First-principles data

NbPbS₃ [No. 7] was studied in PBEsol, where its net magnetization equals 0.00 μB/atom. Within PBE, TlLiSe₂ [No. 122] is found to have a net magnetization of 0.00 μB/atom. InMgBr₃ [No. 160] was studied in r2SCAN+rVV10, where its net magnetization equals 0.00 μB/atom. PuOF2 [Cmc21] was studied in r2SCAN+rVV10, where its net magnetization equals 0.00 μB/atom. Within r2SCAN+U, K2V7O11 [C2] is found to have a net magnetization of 0.00 μB/atom. Within r2SCAN, PbInRh₃S₂ [No. 166] is found to have a net magnetization of 0.00 μB/atom. Within r2SCAN, Sn₂FeS₅ [No. 20] is found to have a net magnetization of 0.00 μB/atom. Rb2MgZnBr6 [P4/m] was studied in r2SCAN, where its net magnetization equals 0.00 μB/atom.